Task: estimate the r2SCAN result for a random alloy of Si0.245Ge0.755 (Fd-3m).
Answer: formation enthalpy 0.01 eV per atom